Simulation summary

crystal	space group	method	result
Cs2NaNpF6	Fm-3m	r2SCAN+U	EFG Vzz (Cs) 0.33 ×10²¹ V/m²; EFG asymmetry parameter η at the Cs site 0.00; size of the Cs NMR quadrupolar coupling CQ 0.027 MHz; highest ν_NQR(Cs) 0.006 MHz; EFG Vzz (Na) 0.046 ×10²¹ V/m²; EFG asymmetry parameter η at the Na site 0.00
FrGeH3	Pmn2_1	r2SCAN+rVV10	EFG Vzz (Fr) -6.34 ×10²¹ V/m²; EFG asymmetry parameter η at the Fr site 0.41; EFG Vzz (Ge) -13.8 ×10²¹ V/m²; EFG asymmetry parameter η at the Ge site 0.02; size of the Ge NMR quadrupolar coupling CQ 65.4 MHz; highest ν_NQR(Ge) 10.9 MHz
Sn2Pt9Fe	P4/mmm	DFT-r2SCAN	EFG Vzz (Fe) -0.58 ×10²¹ V/m²; EFG Vzz (Sn) 1.55 ×10²¹ V/m²; EFG asymmetry parameter η at the Sn site 0.01
Ta3RuSe8	Imm2	r2SCAN+rVV10	EFG Vzz (Ru) -2.74 ×10²¹ V/m²; EFG asymmetry parameter η at the Ru site 0.76; size of the Ru NMR quadrupolar coupling CQ 30.5 MHz; highest ν_NQR(Ru) 8.39 MHz
Pt6Ni2W	C2/m	DFT-r2SCAN	EFG Vzz (W) -5.23 ×10²¹ V/m²; EFG asymmetry parameter η at the W site 0.88; EFG Vzz (Ni) -2.84 ×10²¹ V/m²; EFG asymmetry parameter η at the Ni site 0.03; size of the Ni NMR quadrupolar coupling CQ 11.1 MHz; highest ν_NQR(Ni) 5.57 MHz
AuGdSrTe3	Cmcm	r2SCAN+rVV10	EFG Vzz (Sr) -2.05 ×10²¹ V/m²; EFG asymmetry parameter η at the Sr site 0.08; size of the Sr NMR quadrupolar coupling CQ 15.1 MHz; highest ν_NQR(Sr) 2.51 MHz; EFG Vzz (Gd) -4.31 ×10²¹ V/m²; EFG asymmetry parameter η at the Gd site 0.93
GdFe(CN)6·4H2O	Cmcm	r2SCAN+rVV10	EFG Vzz (Gd) 7.76 ×10²¹ V/m²; EFG asymmetry parameter η at the Gd site 0.84; size of the Gd NMR quadrupolar coupling CQ 238 MHz; highest ν_NQR(Gd) 132 MHz; EFG Vzz (Fe) 11.0 ×10²¹ V/m²; EFG asymmetry parameter η at the Fe site 0.86
In3Nb2Ti4N3	C2/c	DFT-r2SCAN	EFG Vzz (Nb) 2.67 ×10²¹ V/m²; EFG asymmetry parameter η at the Nb site 0.36; size of the Nb NMR quadrupolar coupling CQ 20.6 MHz; highest ν_NQR(Nb) 3.40 MHz
C4H14Cl2NO8Sm	P21	r2SCAN+rVV10	EFG Vzz (N) 1.99 ×10²¹ V/m²; EFG asymmetry parameter η at the N site 0.15; size of the N NMR quadrupolar coupling CQ 0.985 MHz; highest ν_NQR(N) 0.775 MHz
Zn2Pd2Y	I4/mmm	DFT-r2SCAN	EFG Vzz (Zn) -1.39 ×10²¹ V/m²; EFG asymmetry parameter η at the Zn site 0.00; size of the Zn NMR quadrupolar coupling CQ 4.11 MHz; highest ν_NQR(Zn) 1.23 MHz
Cu5Ge2Te7	C2	r2SCAN+rVV10	EFG Vzz (Ge) 4.36 ×10²¹ V/m²; EFG asymmetry parameter η at the Ge site 0.07; size of the Ge NMR quadrupolar coupling CQ 20.7 MHz; highest ν_NQR(Ge) 3.44 MHz
NaFeSO4F	C2/c	r2SCAN+U	EFG Vzz (S) 0.34 ×10²¹ V/m²; EFG asymmetry parameter η at the S site 0.82; size of the S NMR quadrupolar coupling CQ 0.576 MHz; highest ν_NQR(S) 0.318 MHz; EFG Vzz (F) 7.23 ×10²¹ V/m²; EFG asymmetry parameter η at the F site 0.54
Co2Y2Ge2C	C2/m	DFT-r2SCAN	EFG Vzz (Y) -2.46 ×10²¹ V/m²; EFG asymmetry parameter η at the Y site 0.47; EFG Vzz (Co) 3.68 ×10²¹ V/m²; EFG asymmetry parameter η at the Co site 0.33; size of the Co NMR quadrupolar coupling CQ 37.4 MHz; highest ν_NQR(Co) 7.93 MHz
YbBr2	Pnnm	r2SCAN+rVV10	EFG Vzz (Yb) -1.76 ×10²¹ V/m²; EFG asymmetry parameter η at the Yb site 0.49; EFG Vzz (Br) -10.5 ×10²¹ V/m²; EFG asymmetry parameter η at the Br site 0.57; size of the Br NMR quadrupolar coupling CQ 78.1 MHz; highest ν_NQR(Br) 41.1 MHz
RuSrAsF	P4/nmm	DFT-r2SCAN	EFG Vzz (F) 0.68 ×10²¹ V/m²; EFG asymmetry parameter η at the F site 0.00
C10H24Mn2O14	P-1	r2SCAN+rVV10	EFG Vzz (Mn) -2.43 ×10²¹ V/m²; EFG asymmetry parameter η at the Mn site 0.49; size of the Mn NMR quadrupolar coupling CQ 19.4 MHz; highest ν_NQR(Mn) 5.58 MHz
NpSi	Cmcm	DFT-r2SCAN	EFG Vzz (Si) -3.09 ×10²¹ V/m²; EFG asymmetry parameter η at the Si site 0.73
Gd2(C3H2O6)3·6H2O	R32	r2SCAN+rVV10	EFG Vzz (Gd) -4.19 ×10²¹ V/m²; EFG asymmetry parameter η at the Gd site 0.00; size of the Gd NMR quadrupolar coupling CQ 129 MHz; highest ν_NQR(Gd) 64.4 MHz
GaTi2ScC	P4/mmm	DFT-r2SCAN	EFG Vzz (C) 0.64 ×10²¹ V/m²; EFG asymmetry parameter η at the C site 0.00
VMg2SbO6	R3	DFT-r2SCAN	EFG Vzz (V) 8.17 ×10²¹ V/m²; EFG asymmetry parameter η at the V site 0.03; size of the V NMR quadrupolar coupling CQ 10.3 MHz; highest ν_NQR(V) 2.20 MHz; EFG Vzz (Sb) 0.28 ×10²¹ V/m²; EFG asymmetry parameter η at the Sb site 0.08
Al2Pd8Si	C2/m	DFT-r2SCAN	EFG Vzz (Al) 1.46 ×10²¹ V/m²; EFG asymmetry parameter η at the Al site 0.13; size of the Al NMR quadrupolar coupling CQ 5.16 MHz; highest ν_NQR(Al) 1.54 MHz; EFG Vzz (Si) -1.13 ×10²¹ V/m²; EFG asymmetry parameter η at the Si site 0.55
LiEuO2	Pnma	DFT-r2SCAN	EFG Vzz (Li) -0.28 ×10²¹ V/m²; EFG asymmetry parameter η at the Li site 0.09; size of the Li NMR quadrupolar coupling CQ 0.268 MHz; highest ν_NQR(Li) 0.134 MHz
Zn2AgMg4Ba	R-3m	DFT-r2SCAN	EFG Vzz (Zn) 0.39 ×10²¹ V/m²; EFG asymmetry parameter η at the Zn site 0.00; size of the Zn NMR quadrupolar coupling CQ 1.16 MHz; highest ν_NQR(Zn) 0.348 MHz
Al4ZnCu3Y2	P-4m2	DFT-r2SCAN	EFG Vzz (Y) 3.68 ×10²¹ V/m²; EFG asymmetry parameter η at the Y site 0.22; EFG Vzz (Zn) -2.47 ×10²¹ V/m²; EFG asymmetry parameter η at the Zn site 0.00; size of the Zn NMR quadrupolar coupling CQ 7.27 MHz; highest ν_NQR(Zn) 2.18 MHz